formula, symmetry, method, result
hexagonal NbCrSi, P-62m, r2SCAN, worst-axis resistivity scaling figure of merit ρ0 × λ 35.2 ×10⁻¹⁶ Ω m²; current spin polarization -16 %
tetragonal Sc₅Mg₂Pd₂Au, P4/mbm, r2SCAN, worst-axis resistivity scaling figure of merit ρ0 × λ 28.1 ×10⁻¹⁶ Ω m²
Y4Rh3Ir, P4/mmm, r2SCAN, worst-axis resistivity scaling figure of merit ρ0 × λ 19.3 ×10⁻¹⁶ Ω m²
tetragonal La₂Pd₄CuP₃, P-4m2, r2SCAN, worst-axis resistivity scaling figure of merit ρ0 × λ 64.0 ×10⁻¹⁶ Ω m²
Y3MnNi8, R3m, r2SCAN, worst-axis resistivity scaling figure of merit ρ0 × λ 19.7 ×10⁻¹⁶ Ω m²; current spin polarization -9 %
Nb2FeGe2, C2/m, r2SCAN, worst-axis resistivity scaling figure of merit ρ0 × λ 51.7 ×10⁻¹⁶ Ω m²
tetragonal HfNi₁₅Sn₄, P4/mmm, r2SCAN, worst-axis resistivity scaling figure of merit ρ0 × λ 42.9 ×10⁻¹⁶ Ω m²
YNi3Ga2, P6/mmm, r2SCAN, worst-axis resistivity scaling figure of merit ρ0 × λ 17.9 ×10⁻¹⁶ Ω m²
tetragonal MgNi₂Zn, P4/mmm, r2SCAN, worst-axis resistivity scaling figure of merit ρ0 × λ 18.2 ×10⁻¹⁶ Ω m²
Ti4GaSiN2, P-6m2, r2SCAN, worst-axis resistivity scaling figure of merit ρ0 × λ 18.9 ×10⁻¹⁶ Ω m²
LaRh2GeN, Cmcm, r2SCAN, worst-axis resistivity scaling figure of merit ρ0 × λ 19.2 ×10⁻¹⁶ Ω m²
La2RhPdAu, P21/m, r2SCAN, worst-axis resistivity scaling figure of merit ρ0 × λ 28.1 ×10⁻¹⁶ Ω m²
Ba2AuSn, P4/mmm, r2SCAN, worst-axis resistivity scaling figure of merit ρ0 × λ 49.9 ×10⁻¹⁶ Ω m²
BaPt4Si4, I4/m, r2SCAN, worst-axis resistivity scaling figure of merit ρ0 × λ 40.7 ×10⁻¹⁶ Ω m²
orthorhombic Hf₃ZrNi₂, Cmcm, r2SCAN, worst-axis resistivity scaling figure of merit ρ0 × λ 30.4 ×10⁻¹⁶ Ω m²
tetragonal TiNb₂Sn, P4/mmm, r2SCAN, worst-axis resistivity scaling figure of merit ρ0 × λ 13.1 ×10⁻¹⁶ Ω m²